At the r2SCAN+U level, FeLa₂NaO₆ in No. 148 shows a cell volume V (hexagonal axes, Z = 3) of 369.6 Å³. At the PET-OMAD-S (machine-learned potential) level, W2MoN3 in Amm2 shows a cell volume V (12 atoms) of 120.5 Å³. At the PET-OMat-S (machine-learned potential) level, AlGaS₃ in No. 161 shows a cell volume V (hexagonal axes, Z = 6) of 543.4 Å³. At the DFT-r2SCAN level, AlW₄ in No. 87 shows a cell volume V of 156.5 Å³ and a number of formula units Z of 2. According to DFT-r2SCAN, Pd₂Ca₂Ge in No. 43 has a cell volume V of 856.8 Å³, a number of formula units Z of 8 and a volume per atom of 21.42 Å³. According to DFT-r2SCAN, AuAl in P-6m2 has a cell volume V (2 atoms) of 37.15 Å³. According to DFT (LDA), Sn₂SiGeO₈ in No. 119 has a cell volume V (24 atoms) of 263.4 Å³. According to DFT-PBEsol, AlGa₂Ni₄Y in No. 166 has a cell volume V (hexagonal axes, Z = 3) of 335.5 Å³. According to rev-vdW-DF2, Ga₄Ge₄Te₃S in No. 6 has a cell volume V of 323.9 Å³ and a number of formula units Z of 1. According to DFT-r2SCAN, Cu2TaO4 in P21/c has a cell volume V (28 atoms) of 380.0 Å³. At the BEEF-vdW level, ZnAuY₄ in No. 123 shows a cell volume V (6 atoms) of 160.2 Å³. At the DFT-r2SCAN level, VWCr2 in P4/nmm shows a cell volume V (Z = 4) of 221.9 Å³. According to DFT-PBEsol, HgZn₂S₂Te in No. 119 has a cell volume V of 288.5 Å³, a number of formula units Z of 2 and a volume per atom of 24.05 Å³. According to DFT-HSE06, Be₅CdS₄Te₂ in No. 156 has a cell volume V of 223.9 Å³ and a number of atoms in the cell of 12. According to DFT-r2SCAN, Zn₆ScCa₅ in No. 65 has a cell volume V (Z = 2) of 556.6 Å³. At the DFT-PBEsol level, TaAu4 in I4/mmm (remark: doubtful: it relaxed to a cell whose proportions differ from the given one's by over 8%) shows a cell volume V (10 atoms) of 170.2 Å³.